crystal, symmetry, system, method, remark, result, measured
KTaO3/BiScO3 on BiScO3(001), -, -, a dielectric-dependent hybrid with spin–orbit coupling, this method failed a lab check: barrier for electrons, conduction band offset of BiScO3 with respect to KTaO3 0.502 eV, -
CdHgZn2Se4, Pm, -, GW (G₀W₀@PBEsol), -, theoretical smallest valence-to-conduction band gap at the same k-point 1.017 eV, -
Bi2Te3, "R-3c, no. 167", -, r2SCAN+rVV10, -, distance to the convex hull 110 meV/atom; cohesive energy 2.68 eV atom⁻¹; mass density 7.05 g/cm^3; SOC-corrected formation energy -0.073 eV atom⁻¹, "Bi2Te3 (R-3m): cohesive energy = 2.34 eV per atom (heats of formation), formation enthalpy = -77.4 kJ/mol (298 K); Bi2Te3 (tellurobismuthite, R-3m): density = 7.857 g/cm³ (calculated from X-ray cell)"
ZnBeSe2, I-42d, at 600 K, r2SCAN, -, phonon frequency below which 50% of the heat is carried 50 cm^-1; phonon frequency below which 90% of the heat is carried 145 cm^-1, -
CsOsP, "P4/nmm, no. 129", -, r2SCAN+rVV10, -, volume per atom 32.3 A^3/atom, -
LiCu2O2, "Pnma, no. 62", -, r2SCAN shifted to the HSE06 gap, -, RI at 589 nm (along a) 2.67; index of refraction for b-polarized light (589 nm) 2.68; refractive index for 589 nm light polarised parallel to the c-axis 2.29, -
NbS3, "P2_1/c, no. 14", -, HSE06, -, theoretical direct gap Eg^dir 1.40 eV; theoretical energy gap including spin-orbit interaction 1.10 eV, "NbS3 (type II, P21/m): band gap = 0.38 eV (Peierls (CDW) gap 2Δ, below the Peierls transition, resistivity)"
AgAlC4P2N2, "Cmm2, no. 35", -, AM05, -, directional harmonic mean hole mass ⟨1/mh*⟩⁻¹ 2.125 m₀, -
HfSnPtSe6, R3, -, r2SCAN+D3(BJ), -, CBM effective mass 1.22 m₀, -
Hf2Si, "I4/mcm, no. 140", -, HSE12s, -, volume per atom 18.7 A^3/atom, -
Sr2PtZn3Ga4, "P-4m2, no. 115", "neutral platinum-on-zinc antisite defect (PtZn) (5-fold site), 30-atom cell, from the pure elements", HSE06, doubtful: it includes the strain energy of another functional's geometry, defect formation enthalpy ΔHf -1.73 eV, -
apatite-type Sr5V3O12Br, -, -, r2SCAN, -, K/G 1.86; P-wave velocity VP 4.74 km/s; shear-wave speed cs 2.65 km/s; mean sound speed 2.95 km/s; Debye temp. 348 K; minimum lattice contribution to the thermal conductivity 0.88 W m⁻¹ K⁻¹, -
K2VBr2F4, Fmmm, -, r2SCAN+U, -, electron density-of-states effective mass 12 m₀; effective density of states in the conduction band at 300 K 1e+21 cm⁻³; energy of the next same-spin conduction band above the lowest conduction band 0.23 eV; energy of the opposite-spin conduction band minimum above the CBM 0.70 eV; hole effective mass mh* 7.0 m₀; DOS effective mass m*_DOS (holes) 4.4 m₀, -
K3BrCl2F6, C2/m, -, AK13, -, average high-frequency dielectric constant 1.956; static refractive index n(0) averaged over directions 1.399, -
FeCo2Ni2, P4/n, 2 + 2 superlattice, MEAM (force field), -, K0 200 GPa, -
YbCuW2O8, "P2/c, no. 13", -, r2SCAN, -, imaginary part of the dielectric constant due to interband transitions at 0.5 eV 0.26; imaginary part of the dielectric constant due to interband transitions at 0.75 eV 0.96; imaginary part of the dielectric constant due to interband transitions at 1 eV 0.28; imaginary part of the dielectric constant due to interband transitions at 1.25 eV 0.18; imaginary part of the dielectric constant due to interband transitions at 1.5 eV 0.26; imaginary part of the dielectric constant due to interband transitions at 2 eV 0.83, -